Simulation summary

When a random solid solution of Sn₀.₅Y₀.₅Te (space group No. 225) is calculated with r2SCAN+rVV10 (remark: The cell didn't keep the structure that is given, since its atoms moved up to 3.8 Å from their sites and it was strained by 8%, so its values are those of a distorted form), the cell volume per atom is 33 Å³ per atom. We ran r2SCAN on BaTmPuO6 (space group P-31c) and found that its total magnetic moment without the 4f contribution is 1 μB per formula unit and its magnetization μ₀M without 4f moments is 0.075 T. When an interstitial H atom in Mg₄ZrN₄ (space group No. 2) is calculated with r2SCAN, the V(host + one H atom) − V(host) is 2.7 Å3 and the total magnetic moment of the cell with one extra H atom relative to the pristine cell is 0.93 μ_B. We ran r2SCAN+rVV10 on GdSb17As6TeS35 (space group P1) (remark: the magnetic order is undecided) and found that its max. atomic moment is 6.97 μ_B, its magnetic polarization J is 0.06 T and its energy gain of the FM state over the most stable alternative spin configuration is 0.0 meV per magnetic atom. When Y₆FeGa₂ (space group No. 189) is calculated with r2SCAN, the shortest Y–Fe bond length is 2.95 Å and the shortest Y–Ga bond length is 2.98 Å. We ran HSE06 on MgFe₂NbO₆ (space group No. 1) and found that its calculated energy gap is 2.0 eV. When Mg₂Cd₂STe₃ (space group No. 8) is calculated with r2SCAN, the cell volume per atom is 32 Å³ per atom. We ran r2SCAN on SrAg₈Zn₄ (space group No. 139) and found that its volume-normalised absorption cross-section of a small spherical particle in water over 400–700 nm is 19 μm²/μm³ and its volume-normalised absorption cross-section of a small spherical particle in water over 700–1350 nm is 2.4 μm²/μm³. When CoGa2Se4 (space group I-4) (at 600 K) is calculated with r2SCAN, the phonon frequency below which 50% of the heat is carried for a grain size of 100 nm is 49 cm^-1 and the phonon frequency below which 90% of the heat is carried for a grain size of 100 nm is 93 cm^-1. When C (diamond, Fd-3m) is measured, the formation enthalpy is 1.9 kJ/mol (298 K, calorimetry). When C (space group No. 69) is calculated with r2SCAN+rVV10, the formation energy per atom is 0.0 eV per atom. We ran r2SCAN on MoRu2Ni2 (space group I4mm) (+1.5% shear strain between [001] and [110]) and found that its mean nearest-neighbor separation is 2.565 Å, its smallest first-neighbour distance of ruthenium is 2.539 Å and its maximum first-shell bond length around ruthenium is 2.769 Å. We ran r2SCAN on Zr₄BN₂ (space group No. 63) and found that its magnitude of the N quadrupole coupling constant is 0.390 MHz and its highest-frequency N NQR line is 0.320 MHz. When In₄TiO₈ (space group No. 12) is calculated with HSE06, the calculated energy gap is 3.2 eV. When alpha-NaSbS₂ is calculated with r2SCAN, the band-gap shift per unit pressure is -188 meV/GPa, the calculated band gap volume deformation potential is 4.71 eV, the calculated dE_g^dir/d ln V is 3.83 eV and the bulk modulus (K) is 25.1 GPa. We ran r2SCAN with hybrid band edges on a film of a-Y₀.₅Zr₀.₅O₁.₂₇N₀.₃₂ on 4H-SiC (remark: a learned potential made the glass; this method failed a lab check: barrier for electrons) and found that its CBO (barrier for electrons) is -0.0540 eV. We ran PBEsol on Pb₃In₂O₅Se (space group No. 123) (remark: doubtful: the gap is so narrow that the bands may be crossed or inverted) and found that its calculated energy gap is 0.0 eV.